formula; space group; functional; ΔE_hull [meV per atom]; cohesive energy [eV atom⁻¹]; electronic DOS g(EF) [per eV per atom]; band-structure Sommerfeld coefficient γ_band [mJ/(mol K²)]; mass per unit volume [g/cm³]; formation energy per atom including spin-orbit coupling [eV atom⁻¹]
Ir3In4; R-3m; DFT (r2SCAN); 23; 4.64; 0.46; 7.56; 13.24; -0.199